Ca$_3$Sr$_2$O$_5$ in R$\bar{3}$m, #166 / DFT (r2SCAN) / volume of the unit cell (hexagonal axes, 30 atoms) 452.7 Å³ / volume per atom 15.09 Å³